DFT results

At the r²SCAN+D3(BJ) level, a freestanding sheet of monoclinic AsPTe3 [C2/m, no. 12] (3 layers) (remark: doubtful) shows a cleaving energy of 0.5 J m⁻².
According to PBE+D3(BJ), a freestanding sheet of monoclinic InGa5Te6 [Cm, no. 8] (1 layer) has a cleaving energy of 0.3 J m⁻².
According to rVV10, a freestanding sheet of monoclinic Ge2SSe [P21/m, no. 11] (4 layers) has a cleaving energy of 0.6 J m⁻².
According to r²SCAN+rVV10, a freestanding sheet of triclinic MoTe4Br [P-1, no. 2] (1 layer) has a cleaving energy of 0.3 J m⁻².
At the DFT (LDA) level, a freestanding sheet of 4Hb-TaSe2 (1 layer) shows a cleaving energy of 0.5 J m⁻².
According to SevenNet-0+D3(BJ) (machine-learned potential), a sheet of MgGeBr6 [R3] (1 layer) has a cleaving energy of 0.1 J m⁻².
According to PBE+D3(BJ), a sheet of monoclinic GaTe [C2/m] (1 layer) (remark: doubtful: the k-mesh, or the interpolation on it, may be too coarse) has a cleaving energy of 0.4 J m⁻².
According to vdW-DF-cx, a sheet of AlNbN2Br2 [Pm] (1 layer) has a cleaving energy of 0.4 J m⁻².